Computed values

formula & space group & case & functional & remark & result \\
\hline
triclinic MgCoCl$_4$·8H$_2$O & P$\bar{1}$, No. 2 & - & r²SCAN+U+rVV10 & - & energy above hull 0.0 meV/atom; density 2.00 g/cm³ \\
monoclinic BeGaF$_5$ & C2/c, No. 15 & - & r²SCAN & - & mean Bader basin volume (Be) 1.3 Å³; mean Bader basin volume (Ga) 6.3 Å³; mean Bader basin volume (F) 14.8 Å³ \\
tetragonal LiCa$_2$Pt$_4$Ge$_3$ & P$\bar{4}$m2, No. 115 & - & r²SCAN & - & width of hyperbolic range 0.00 eV; mean interband ε2 from 800 to 2500 nm 33 \\
orthorhombic Sc$_2$Se$_3$ (scandium(III) selenide) & Fddd, No. 70 & holes in the valence band & r²SCAN with spin–orbit coupling & The undoped crystal's own electrons and holes change the coefficient by 10 μV/K or more up to 10¹⁸ per cm³ at 900 K, and the second set's often at heavier doping and lower temperature too. Those values hang on the gap, and on giving electrons and holes the same relaxation time. r2SCAN usually makes a gap too narrow. HSE06 gives these bands a gap of 1.30 eV & Seebeck coefficient at 300 K (doping 1e+18 per cm³) 446 μV/K; Seebeck coefficient at 300 K (doping 1e+19 per cm³) 253 μV/K; Seebeck coefficient at 300 K (doping 1e+20 per cm³) 93 μV/K; Seebeck coefficient at 300 K (doping 1e+21 per cm³) 21 μV/K \\